First-principles data

Compound; Symmetry; Theory; Remark; Result
Ca8N5; No. 12; r²SCAN; the magnetic order is undecided; total spin moment 0.74 μB per formula unit
Sc2Co3Fe; No. 194; HSE06; -; magnetic moment 5.85 μB/formula unit
YRhSn; No. 62; r²SCAN; -; total magnetic moment 0.00 μB per formula unit
IrAuF6; R-3; PBEsol; another spin order may be lower; total magnetic moment per formula unit 1.89 μB
Sr2Lu2O5; No. 164; r²SCAN; -; total magnetic moment per formula unit 0.00 Bohr magnetons
Tl2HgBr4; P21; r²SCAN+rVV10; -; magnetic moment 0.00 μB/formula unit
Ge2SiN4; No. 11; r²SCAN; -; net moment per formula unit 0.00 μB
Hf(TeO3)2; No. 148; r²SCAN+rVV10; -; magnetic moment 0.00 μB/formula unit
Sc2TaMn2; No. 65; r²SCAN; another spin order may be lower; magnetic moment per formula unit 2.36 μB
TaPtAl; No. 63; r²SCAN; -; total magnetic moment per formula unit 0.00 Bohr magnetons
TmSb; Fm-3m; r²SCAN+rVV10; other calculations of this phase find no net moment; net magnetic moment 1.70 μB per formula unit
Cs3Eu4CdMo8O32; No. 1; r²SCAN; the magnetic order is undecided; magnetic moment 25.00 μB/formula unit
Co5Pd3; No. 156; r²SCAN; another spin order may be lower; total magnetic moment per formula unit 10.41 μB
Na2Sn(OH)6; No. 148; r²SCAN; -; magnetic moment per formula unit 0.00 μB
PdAuBi3; No. 6; r²SCAN+rVV10; -; magnetic moment per formula unit 0.00 μB
RaAg2SiSe4; No. 23; r²SCAN+rVV10; -; magnetic moment per formula unit 0.00 μB